Simulation summary

| Compound | Space group | Theory | Result |
|---|---|---|---|
| LuOCl | Pmmn | HSE06 hybrid DFT | average volume per atom 23.1 Å3/atom |
| ZnGaSbTe | R3m | HSE06 with spin-orbit coupling | minimum direct gap minus fundamental gap from HSE06 with spin-orbit coupling 0.00 eV; E$_g$(HSE06) − E$_g$(HSE06+SOC) 0.26 eV |